{"formula": "HfPd4Pt4", "sg": "I4/mmm", "xc": "DFT (r2SCAN)", "magnetic moment per formula unit [μB]": 0.00}